crystal & symmetry & system & functional & remark & surface energy σ [J/m2] \\
\hline
Hf6Zr2N (1 1 1) & Fm-3m, no. 225 & 5.1 Å thick layer & r²SCAN & - & 1.81 \\
LiHgVO4 (1 0 0) & Cmcm, no. 63 & - & r2SCAN+rVV10 & - & 0.46 \\
LaNiSb (10-12) & P63/mmc, no. 194 & spin-unpolarized & r²SCAN & - & 0.88 \\
PrRhGe3 (1 0 0) & I4mm, no. 107 & top layer PrRhGe3, then PrRhGe3 & r²SCAN & - & 1.01 \\
TaVMo (1 0 0) & P4/nmm, no. 129 & 7.8 Å thick layer & TM & doubtful: it includes the strain energy of another functional's geometry & 3.30 \\
Na4Sr(CN2)3 (3 1 0) & Im-3m, no. 229 & - & r²SCAN & may be polar & 0.74 \\
CsNb3O6 (0 1 0) & Cm, no. 8 & - & r2SCAN+rVV10 & - & 0.85 \\
Ba4Sr2Ca3 (1 0 0) & C2/m, no. 12 & 9.4 Å thick layer & r²SCAN & - & 0.40 \\